{"compound": "MnFe2Al3", "space_group": "P4/mmm, #123", "system": "4 GPa", "method": "DFT (PBEsol)", "min. optical phonon freq. at Γ (imag. as negative) [cm^-1]": 179.4}